DFT results

r²SCAN gives Hf2MnFe5B2 in P4/mbm a number of 5d electrons per hafnium atom in filled states of 3.1, a DOS-weighted average of E − E_F over occupied Hf 5d states of -2.92 eV, a number of 3d electrons per manganese atom in filled states of 5.7, a DOS-weighted average of E − E_F over occupied Mn 3d states of -2.09 eV, a number of 3d electrons per iron atom in filled states of 6.8 and a DOS-weighted average of E − E_F over occupied Fe 3d states of -2.32 eV.

r2SCAN+rVV10 gives Cs2YScSe4 in P-3m1 a number of 5p electrons per cesium atom in filled states of 6.0, a mean energy of the filled cesium 5p states measured from the valence band edge of -8.44 eV, a number of 4d electrons per yttrium atom in filled states of 1.8, a number of 3d electrons per scandium atom in filled states of 1.5, a number of 4p electrons per selenium atom in filled states of 4.9 and a mean energy of the filled selenium 4p states measured from the valence band edge of -1.61 eV.

r2SCAN+rVV10 predicts that KNaRuCl6 in P-31c has a number of 3p electrons per potassium atom in filled states of 6.0, a mean energy of the filled potassium 3p states measured from the valence band edge of -12.35 eV, a number of 4d electrons per ruthenium atom in filled states of 6.2, a mean energy of the filled ruthenium 4d states measured from the valence band edge of -3.43 eV, a number of 3p electrons per chlorine atom in filled states of 5.5 and a mean energy of the filled chlorine 3p states measured from the valence band edge of -2.58 eV.

r²SCAN gives Ni3Rh3Pt2 in Pmmm a number of 3d electrons per nickel atom in filled states of 8.7, a DOS-weighted average of E − E_F over occupied Ni 3d states of -2.17 eV, a number of 4d electrons per rhodium atom in filled states of 8.3, a DOS-weighted average of E − E_F over occupied Rh 4d states of -2.91 eV, a number of 5d electrons per platinum atom in filled states of 8.9 and a DOS-weighted average of E − E_F over occupied Pt 5d states of -3.87 eV.

r2SCAN+rVV10 predicts that CaMn8S16 in P-3m1 has a number of 3d electrons per manganese atom in filled states of 5.2, a DOS-weighted average of E − E_F over occupied Mn 3d states of -4.07 eV, a number of 3p electrons per sulfur atom in filled states of 4.6 and a DOS-weighted average of E − E_F over occupied S 3p states of -3.72 eV.

r2SCAN+rVV10 predicts that Tl2IrBr2F4 in C2/m has a number of 4p electrons per bromine atom in filled states of 5.2, a mean energy of the filled bromine 4p states measured from the valence band edge of -2.53 eV, a number of 2p electrons per fluorine atom in filled states of 5.5 and a mean energy of the filled fluorine 2p states measured from the valence band edge of -4.69 eV.

r2SCAN+U gives MnPtAsO6 in C2/c a number of 4p electrons per arsenic atom in filled states of 1.1, a DOS-weighted average of E − E_F over occupied As 4p states of -6.68 eV, a number of 2p electrons per oxygen atom in filled states of 4.9 and a DOS-weighted average of E − E_F over occupied O 2p states of -4.04 eV.

r²SCAN predicts that Bi3VO7 in P-1 has a number of 2p electrons per oxygen atom in filled states of 4.9 and a mean energy of the filled oxygen 2p states measured from the valence band edge of -2.56 eV.

r²SCAN predicts that Ba2Pd6InGe in C2/m has a number of 5p electrons per barium atom in filled states of 6.0, a DOS-weighted average of E − E_F over occupied Ba 5p states of -13.63 eV, a number of 4d electrons per palladium atom in filled states of 9.5, a DOS-weighted average of E − E_F over occupied Pd 4d states of -2.81 eV, a number of 5s electrons per indium atom in filled states of 1.3 and a DOS-weighted average of E − E_F over occupied In 5s states of -6.07 eV.

r²SCAN predicts that La2Ni15Au2 in R-3m has a number of 5d electrons per lanthanum atom in filled states of 2.5, a DOS-weighted average of E − E_F over occupied La 5d states of -2.91 eV, a number of 4f electrons per lanthanum atom in filled states of 0.2, a DOS-weighted average of E − E_F over occupied La 4f states of -1.90 eV, a number of 3d electrons per nickel atom in filled states of 8.8 and a DOS-weighted average of E − E_F over occupied Ni 3d states of -1.90 eV.

r²SCAN predicts that KZrVO5 in C2/c has a number of 2p electrons per oxygen atom in filled states of 4.9 and a mean energy of the filled oxygen 2p states measured from the valence band edge of -2.32 eV.

r²SCAN predicts that SrCaGa2Si2 in P63/mmc has a number of 4s electrons per gallium atom in filled states of 1.2, a DOS-weighted average of E − E_F over occupied Ga 4s states of -7.51 eV, a number of 4p electrons per gallium atom in filled states of 2.6, a DOS-weighted average of E − E_F over occupied Ga 4p states of -3.47 eV, a number of 3p electrons per silicon atom in filled states of 3.3 and a DOS-weighted average of E − E_F over occupied Si 3p states of -3.08 eV.

r²SCAN gives Ba2Zn4Ga3Sn in P-4m2 a number of 5p electrons per barium atom in filled states of 6.0, a DOS-weighted average of E − E_F over occupied Ba 5p states of -13.40 eV, a number of 3d electrons per zinc atom in filled states of 10, a DOS-weighted average of E − E_F over occupied Zn 3d states of -7.33 eV, a number of 4s electrons per gallium atom in filled states of 1.6 and a DOS-weighted average of E − E_F over occupied Ga 4s states of -5.93 eV.

r²SCAN gives Sc4V2Zn3C3 in C2/c a number of 2p electrons per carbon atom in filled states of 3.4 and a DOS-weighted average of E − E_F over occupied C 2p states of -3.07 eV.

r²SCAN predicts that Zr2FeIr9 in P4/mmm has a number of 4d electrons per zirconium atom in filled states of 3.1, a DOS-weighted average of E − E_F over occupied Zr 4d states of -3.36 eV, a number of 3d electrons per iron atom in filled states of 6.5, a DOS-weighted average of E − E_F over occupied Fe 3d states of -3.62 eV, a number of 5d electrons per iridium atom in filled states of 7.9 and a DOS-weighted average of E − E_F over occupied Ir 5d states of -3.20 eV.

r²SCAN predicts that Rb2MnMoN4 in C2 has a number of 4p electrons per rubidium atom in filled states of 6.0, a DOS-weighted average of E − E_F over occupied Rb 4p states of -12.13 eV, a number of 3d electrons per manganese atom in filled states of 5.1, a DOS-weighted average of E − E_F over occupied Mn 3d states of -3.89 eV, a number of 4d electrons per molybdenum atom in filled states of 4.0 and a DOS-weighted average of E − E_F over occupied Mo 4d states of -4.79 eV.

r2SCAN+rVV10 gives KCdAsCl6 in P312 a number of 4p electrons per arsenic atom in filled states of 2.2, a number of 3p electrons per chlorine atom in filled states of 5.5 and a mean energy of the filled chlorine 3p states measured from the valence band edge of -1.92 eV.

r²SCAN predicts that ZrPt2Ag in P4/mmm has a number of 4d electrons per zirconium atom in filled states of 2.9, a DOS-weighted average of E − E_F over occupied Zr 4d states of -3.55 eV, a number of 5d electrons per platinum atom in filled states of 9.0, a DOS-weighted average of E − E_F over occupied Pt 5d states of -3.56 eV, a number of 4d electrons per silver atom in filled states of 9.8 and a DOS-weighted average of E − E_F over occupied Ag 4d states of -5.15 eV.

r²SCAN gives Zr3IrPdAuZn3 in P-6 a number of 4d electrons per zirconium atom in filled states of 3.2, a DOS-weighted average of E − E_F over occupied Zr 4d states of -2.38 eV, a number of 5d electrons per iridium atom in filled states of 8.0, a DOS-weighted average of E − E_F over occupied Ir 5d states of -3.32 eV, a number of 4d electrons per palladium atom in filled states of 9.3 and a DOS-weighted average of E − E_F over occupied Pd 4d states of -3.71 eV.

r2SCAN+rVV10 gives BiSBr in Pnma a number of 6s electrons per bismuth atom in filled states of 2.0, a mean energy of the filled bismuth 6s states measured from the valence band edge of -9.48 eV, a number of 6p electrons per bismuth atom in filled states of 2.1, a number of 3p electrons per sulfur atom in filled states of 4.6, a mean energy of the filled sulfur 3p states measured from the valence band edge of -1.72 eV and a number of 4p electrons per bromine atom in filled states of 5.4.

r²SCAN gives Cu7Zn2Al2 in Imm2 a number of 3d electrons per copper atom in filled states of 9.8, a DOS-weighted average of E − E_F over occupied Cu 3d states of -3.36 eV, a number of 3d electrons per zinc atom in filled states of 10, a DOS-weighted average of E − E_F over occupied Zn 3d states of -7.77 eV, a number of 3p electrons per aluminum atom in filled states of 3.0 and a DOS-weighted average of E − E_F over occupied Al 3p states of -3.69 eV.

r2SCAN+rVV10 gives RbNbS3 in Cmc21 a number of 4p electrons per rubidium atom in filled states of 6.0, a mean energy of the filled rubidium 4p states measured from the valence band edge of -10.13 eV, a number of 4d electrons per niobium atom in filled states of 3.8, a number of 3p electrons per sulfur atom in filled states of 4.6 and a mean energy of the filled sulfur 3p states measured from the valence band edge of -2.17 eV.

r2SCAN+U predicts that Cs2LiCeCl6 in Fm-3m has a number of 5p electrons per cesium atom in filled states of 6.0, a mean energy of the filled cesium 5p states measured from the valence band edge of -7.98 eV, a number of 5d electrons per cerium atom in filled states of 1.6, a number of 4f electrons per cerium atom in filled states of 1.2, a mean energy of the filled cerium 4f states measured from the valence band edge of -0.26 eV and a number of 3p electrons per chlorine atom in filled states of 5.6.

r²SCAN gives MnTi2Te4 in C2/m a number of 5p electrons per tellurium atom in filled states of 4.6 and a DOS-weighted average of E − E_F over occupied Te 5p states of -3.13 eV.

r2SCAN+rVV10 gives C10H6O2S2 in P21/c a number of 2p electrons per carbon atom in filled states of 2.7, a mean energy of the filled carbon 2p states measured from the valence band edge of -4.66 eV, a number of 1s electrons per hydrogen atom in filled states of 0.7, a mean energy of the filled hydrogen 1s states measured from the valence band edge of -6.04 eV, a number of 2p electrons per oxygen atom in filled states of 4.6 and a mean energy of the filled oxygen 2p states measured from the valence band edge of -3.46 eV.

r²SCAN predicts that Rb4PbO3 in Pbca has a number of 4p electrons per rubidium atom in filled states of 5.9, a mean energy of the filled rubidium 4p states measured from the valence band edge of -10.98 eV, a number of 6s electrons per lead atom in filled states of 1.5, a mean energy of the filled lead 6s states measured from the valence band edge of -6.53 eV, a number of 6p electrons per lead atom in filled states of 1.5 and a mean energy of the filled lead 6p states measured from the valence band edge of -1.86 eV.

r²SCAN gives Mn2B3 in Cmcm a number of 3d electrons per manganese atom in filled states of 5.7, a DOS-weighted average of E − E_F over occupied Mn 3d states of -3.04 eV, a number of 2p electrons per boron atom in filled states of 2.7 and a DOS-weighted average of E − E_F over occupied B 2p states of -5.73 eV.

r²SCAN gives YPtAuZn in R3m a number of 3d electrons per zinc atom in filled states of 10 and a DOS-weighted average of E − E_F over occupied Zn 3d states of -7.53 eV.

r2SCAN+rVV10 gives CsLi2Sb in Pmmn a number of 5p electrons per cesium atom in filled states of 6.0, a mean energy of the filled cesium 5p states measured from the valence band edge of -9.73 eV, a number of 5s electrons per antimony atom in filled states of 1.7, a mean energy of the filled antimony 5s states measured from the valence band edge of -8.01 eV, a number of 5p electrons per antimony atom in filled states of 4.9 and a mean energy of the filled antimony 5p states measured from the valence band edge of -1.15 eV.

r²SCAN predicts that Sc4PdAgGa2 in R-3m has a number of 4s electrons per gallium atom in filled states of 1.3, a DOS-weighted average of E − E_F over occupied Ga 4s states of -6.49 eV, a number of 4p electrons per gallium atom in filled states of 2.9 and a DOS-weighted average of E − E_F over occupied Ga 4p states of -2.16 eV.

r2SCAN+rVV10 gives Gd2AsCl2 in P-3m1 a number of 5d electrons per gadolinium atom in filled states of 1.9, a DOS-weighted average of E − E_F over occupied Gd 5d states of -3.74 eV, a number of 4f electrons per gadolinium atom in filled states of 7.1, a DOS-weighted average of E − E_F over occupied Gd 4f states of -6.19 eV, a number of 4s electrons per arsenic atom in filled states of 1.4 and a DOS-weighted average of E − E_F over occupied As 4s states of -11.41 eV.

r²SCAN gives ScNiRhSi2 in I-4m2 a number of 3p electrons per silicon atom in filled states of 3.0 and a DOS-weighted average of E − E_F over occupied Si 3p states of -4.15 eV.